Calculated properties

r²SCAN predicts that Ti2IrPdAl2 in P-6m2 has an average net Bader charge per Ti atom of 1.23 e, an average net Bader charge per Ir atom of -3.43 e, an average net Bader charge per Pd atom of -2.19 e and an average net Bader charge per Al atom of 1.58 e.

r²SCAN predicts that ScZr4Zn5 in P4/mmm, No. 123 has a formation enthalpy of -0.33 eV/atom.

r2SCAN+U predicts that 6H-Ba3FeRu2O9 (at T = 600 K) has a frequency below which phonons contribute 50% of κ_L of 58 cm-1 and a frequency below which phonons contribute 90% of κ_L of 189 cm-1.

r2SCAN with HSE06 band edges gives Li vacancy in Li3SbO4 in P2/c (site 2f at 0.5 0.89 0.25) (remark: further charges may be stable) an emission bandwidth at 300 K for electron capture by a center of charge 0 of 0.76 eV.

HSE gives CsScS2 in P63/mmc, No. 194 (-1.5% uniaxial strain parallel to [1-100]) a minimum optical phonon frequency ω_min at the Γ point (imaginary modes negative) of 47.59 cm-1.

r²SCAN gives Rh8Pt in I4/mmm, No. 139 an absorption cross section per unit volume of a small sphere in water from 400 to 700 nm of 6.4 μm²/μm³ and an absorption cross section per unit volume of a small sphere in water from 700 to 1350 nm of 1.4 μm²/μm³.

r2SCAN+U gives double perovskite Ca2MnReO6 in P21/c, No. 14 a main component V_zz of the EFG tensor at Ca of -2.44 ×10²¹ V/m², an asymmetry parameter of the electric field gradient at Ca of 0.37, a Ca NQCC (absolute value) of 2.41 MHz, a max. NQR freq. (Ca) of 0.508 MHz, a main component V_zz of the EFG tensor at Mn of 3.11 ×10²¹ V/m² and an asymmetry parameter of the electric field gradient at Mn of 0.48.

BEEF-vdW gives Ag3InGa2Te6 in C2, No. 5 a highest zone-center phonon frequency of the computed cell of 193.8 cm-1.